{"compound": "half-Heusler MgCuBi", "space_group": "F-43m", "method": "PBEsol", "net magnetic moment [μB per atom]": 0.00}
{"compound": "PbMgO₃ (lead magnesium oxide)", "space_group": "R3c, rhombohedral", "method": "HSE06", "net magnetic moment [μB per atom]": 0.00}
{"compound": "LaRhSbO₆", "space_group": "P312, trigonal", "method": "r2SCAN", "net magnetic moment [μB per atom]": 0.11}
{"compound": "Sc₄Pb₂N (scandium lead nitride)", "space_group": "I4/mmm, tetragonal", "method": "r2SCAN", "net magnetic moment [μB per atom]": 0.08}
{"compound": "V-Mn-Pd compound V₂MnPd₆", "space_group": "C2/m, monoclinic", "method": "r2SCAN", "net magnetic moment [μB per atom]": 0.00}
{"compound": "Ta-W-Re compound Ta₂W₂Re", "space_group": "I4/mmm, tetragonal", "method": "PBEsol", "net magnetic moment [μB per atom]": 0.00}
{"compound": "MoWB₂O₈", "space_group": "P-4, tetragonal", "system": "1 + 1 superlattice", "method": "rSCAN", "net magnetic moment [μB per atom]": 0.17}
{"compound": "TaSe2", "space_group": "Fmm2", "method": "r2SCAN+rVV10", "net magnetic moment [μB per atom]": 0.00}